First-principles data

Ga5N4As (#119) by GFN1-xTB (tight binding) -> cell volume V 297.8 Å³, number of formula units Z 2, volume per atom 14.89 Å³
Nb2Co2CuAg (Pmma) by PET-OMat-S (machine-learned potential) -> cell volume V (12 atoms) 173.1 Å³